DFT results

## CaBiSe₂Br [C2/m, #12], +0.75% (001) biaxial strain
r2SCAN meta-GGA results
longest distance from Se to its first shell of neighbours: 3.187 Å
strain normal to the (001) plane: -0.410 %